First-principles data

| Compound | Space group | Case | Theory | Remark | Result |
|---|---|---|---|---|---|
| Nb3S5 | P1, triclinic | - | r2SCAN+SOC | The undoped crystal's own electrons and holes change the coefficient by 10 μV/K or more up to 10²⁰ per cm³ at 300 K, up to 10²⁰ at 600 K and up to 10²⁰ at 900 K, and the second set's often at heavier doping and lower temperature too. Those values hang on the overlap, and on giving electrons and holes the same relaxation time. r2SCAN can close a real gap. HSE06 gives these bands no gap | undoped Seebeck coefficient (300 K) 29 μV/K; undoped Seebeck coefficient (600 K) 64 μV/K; undoped Seebeck coefficient (900 K) 77 μV/K |
| La5GeSe4 | I4/m | - | r2SCAN+rVV10 | - | states at the Fermi level per eV per atom of its element (La 5d) 0.66; states at the Fermi level per eV per atom of its element (La 4f) 0.14; states at the Fermi level per eV per atom of its element (Ge 4s) 0.003; states at the Fermi level per eV per atom of its element (Ge 4p) 0.18; states at the Fermi level per eV per atom of its element (Se 4p) 0.056 |
| L10 NiFe (001) | P4/mmm, tetragonal | outermost layer Ni, subsurface Fe | r²SCAN | - | work function 4.44 eV |
| LaKO2 | R-3m, rhombohedral | - | r²SCAN | - | hydrostatic bulk modulus 67.7 GPa |